DFT results

ScCoSi (P4/nmm), with the lattice vectors of LuCoSi by DFT (r2SCAN) -> min. optical phonon freq. at Γ (imag. as negative) 166.9 cm-1